Computed values

1. scandium zinc germanide (ScZn2Ge) (P4/mmm, #123): r2SCAN+rVV10 E_form -0.45 eV per atom
2. Sc3ZnIn3Si2 (P-62m): PET-OMAD-S (machine-learned potential) E_form -0.43 eV per atom
3. yttrium plutonium iodide (YPuI4) (P2/m, #10): r2SCAN+rVV10 E_form -1.40 eV per atom
4. cesium protactinium neptunium telluride (Cs3PaNp2Te6) (C2/m, #12): r2SCAN+rVV10 E_form -1.34 eV per atom
5. cesium silver mercury selenide (CsAgHgSe2) (I-4m2, #119): RPA@r2SCAN E_form -0.64 eV per atom
6. sodium tin chloride (NaSnCl3) (Cmc21, #36): LDA E_form -1.43 eV per atom
7. chalcopyrite ZnSiAs2: LDA E_form -0.17 eV per atom; vs lab value: formation enthalpy = -92.9 kJ/mol
8. Cs3Au2Br (P4/mmm): r2SCAN E_form -0.91 eV per atom
9. Ca2ZnAl7 intermetallic (P-4m2, #115): r2SCAN E_form -0.24 eV per atom
10. Ca2Y3Te6 (C2/m): r2SCAN+rVV10 E_form -1.77 eV per atom
11. NbMoAs4 (P2/c), 2 + 2 superlattice: PBEsol E_form -0.44 eV per atom
12. vanadium molybdenum silicide (V2MoSi) (Ama2, #40): PET-MAD-S 1.6 (machine-learned potential) E_form -0.51 eV per atom
13. Ba6NiRh (R-3): r2SCAN E_form -0.07 eV per atom
14. lanthanum niobium nitride (LaNb2N4) (Cmcm, #63): r2SCAN E_form -1.37 eV per atom
15. C6H6ClNO (P21, #4): SevenNet-l3i5+D3(BJ) (machine-learned potential) (remark: doubtful: it relaxed to a cell whose proportions differ from the given one's by over 8%) E_form -0.23 eV per atom
16. NbAu3 (Pmmn): r2SCAN E_form -0.08 eV per atom